Task: estimate the r2SCAN result for MgTaIr2 in Fm-3m.
Answer: unit-cell volume (Z = 4) 248.3 Å³

Q: What does HSE06+D3 give for ZnIn2S4 in R3m?
A: The volume of the conventional unit cell (hexagonal axes, Z = 6) is 927.8 Å³ and the volume per atom is 22.09 Å³.

Task: estimate the PBE result for half-Heusler YPtBi.
Answer: unit cell volume (12 atoms) 306.8 Å³ and volume per atom 25.57 Å³

Q: What does r2SCAN give for LiRhSe2 in P-3m1?
A: The unit-cell volume is 71.91 Å³, the number of atoms in the cell is 4 and the volume per atom is 17.98 Å³.